Calculated properties

Q: What does strained cells' stresses (r2SCAN) give for AlAg2BS4 in I-4, no. 82?
A: The longitudinal elastic constant c_l (input to AMSET) is 114 GPa.

Task: estimate the r2SCAN+DMFT at 600 K with a fixed double counting result for Fe5YP3 in Pnma, no. 62 (double counting: fixed, bands: r2scan, kelvin: 600).
Answer: magnetic-ion PDOS normalized to the total DOS at the poorer DMFT gap edge (0 when the gap is absent or determined by a wide band) 0.00 %

Task: estimate the PET-OMat-S+D3(BJ) (machine-learned potential) result for Na3Rb2Br5 in C2/m, no. 12 (remark: without LO-TO splitting).
Answer: maximum zone-center phonon frequency (no LO-TO splitting) 195 cm⁻¹

Task: estimate the r2SCAN result for WNi9Si2 in P4/mmm.
Answer: distance between the nearest nickel and silicon atoms 2.42 Å, nearest-neighbour spacing d(Ni–Ni) 2.46 Å and distance between the nearest tungsten and nickel atoms 2.49 Å

Task: estimate the r2SCAN result for LaYS3 (lanthanum yttrium sulfide) in P21/m, no. 11 (for T = 600 K).
Answer: median phonon mean free path for heat conduction 9.3 nm, median v_g of heat-carrying phonons 2.3 km s⁻¹ and κ-weighted median phonon relaxation time 3.7 ps

Q: What does r2SCAN give for NbCo4Cu in F-43m?
A: The spectral position of the reflectivity minimum is 470 nm and the reflectance at the dip minimum is 54 %.

Task: estimate the r2SCAN result for the AgPtMg2Ba(101) surface in I4mm, no. 107 (top layer Ba, then Mg).
Answer: WF 2.09 eV

Q: What does r2SCAN give for InV2Ti2 in I4/mmm, no. 139?
A: The net magnetization is 0.00 μB/atom.

Q: What does PBEsol give for W3VC4 in P63/mmc, no. 194?
A: The volume is 10.0 Å3/atom.

Task: estimate the r2SCAN result for TlAgSe in Pnma.
Answer: selenium 4p band centre (filled states only, valence band top at zero) -2.34 eV

Task: estimate the r2SCAN result for Pd6CaGe4 in P-6m2, no. 187.
Answer: 3d-projected local density of states at the Fermi level per eV per calcium atom 0.32, 4d-projected local density of states at the Fermi level per eV per palladium atom 0.18, 4s-projected local density of states at the Fermi level per eV per germanium atom 0.033 and 4p-projected local density of states at the Fermi level per eV per germanium atom 0.35

Task: estimate the r2SCAN+U result for FeSr2F6 in P21/c, no. 14.
Answer: asymptotic Curie temperature -0.10 K

Q: What does r2SCAN give for Rb3NpO4(OH)2·3H2O in C2/c, no. 15?
A: The distance between the nearest oxygen and hydrogen atoms is 0.97 Å, the distance between the nearest neptunium and oxygen atoms is 1.87 Å and the distance between the nearest rubidium and oxygen atoms is 2.90 Å.

Task: estimate the r2SCAN shifted to the HSE06 gap result for CaGaSiH in P3m1.
Answer: n_∞ 3.53, ε_∞ 12.5, refractive index at 589 nm 4.67, birefringence in the long-wavelength limit 0.292, optical birefringence at 589 nm 0.508 and direct absorption onset at α = 1 μm⁻¹ 1.83 eV

Task: estimate the r2SCAN result for the ScMnBi2O6(001) surface in P21/c, no. 14 (remark: may be polar).
Answer: surface energy 0.73 J m-2

Task: estimate the r2SCAN result for In2Rh3Ti2 in R-3m, no. 166.
Answer: L* value 75, CIE a* 0.00, CIELAB b* -2 and CIE 1976 a,b chroma 2

Q: What does r2SCAN give for CaRh2PdGa4 in R-3m?
A: The electronic density of states at the Fermi level N(E_F) is 0.44 per eV per atom.

Q: What does PBEsol give for Sr4GeTeI2 in P2/m?
A: The softest optical mode frequency at q = 0 (negative if unstable) is 37.89 cm⁻¹.

Task: estimate the r2SCAN+rVV10 result for TaN (100) (Fm-3m) covered by Na (110) (Im-3m), coincidence cell 2.
Answer: work of separation 0.835 J m-2, minimum distance across the interface d_min 2.51 Å and work function difference (Na minus TaN) -0.165 eV

Q: What does r2SCAN+rVV10 with HSE06 band edges give for the 2D heterostructure Mo0.5W0.5Te2/PtTe2 (remark: this method failed a lab check: barrier for holes)?
A: The VBO (PtTe2 − Mo0.5W0.5Te2) is 0.433 eV.

Experiment gives the interface of Ge with CuBr a valence band offset of 0.7 eV (Ge's edge is the higher, photoemission) and a conduction band offset of 1.6 eV (CuBr's edge is the higher, photoemission).
Q: What does r2SCAN+rVV10 with HSE06 band edges give for F-43m CuBr(110) on Fd-3m Ge(110), fit 2 (remark: this method missed its lab check)?
A: The VBO (CuBr − Ge) is -0.87 eV and the CBO (CuBr − Ge) is 0.65 eV.

Q: What does r2SCAN give for K5AmMo4O16 in P2/m?
A: The K 3p electron count per atom (filled states) is 6.0, the potassium 3p band centre (filled states only, valence band top at zero) is -12.89 eV, the Am 6d electron count per atom (filled states) is 1.1, the americium 6d band centre (filled states only, valence band top at zero) is -4.66 eV, the Am 5f electron count per atom (filled states) is 6.2 and the americium 5f band centre (filled states only, valence band top at zero) is -0.67 eV.

Q: What does r2SCAN+rVV10 shifted to the HSE06 gap give for BiCa2Cs2Sb in P4mm, no. 99?
A: The calculated E_onset − E_g is 0.18 eV, the direct absorption onset at α = 10 μm⁻¹ is 2.45 eV, the direct optical absorption coefficient α at λ = 589 nm is 0.44 per μm and the ideal PCE at 0.5 μm absorber thickness (direct transitions only) is 17.7 %.

Task: estimate the r2SCAN result for Ir3MnNp2 in R-3m, no. 166.
Answer: 6d-projected local density of states at the Fermi level per eV per neptunium atom 0.47, 5f-projected local density of states at the Fermi level per eV per neptunium atom 0.92, 3d-projected local density of states at the Fermi level per eV per manganese atom 0.46 and 5d-projected local density of states at the Fermi level per eV per iridium atom 0.58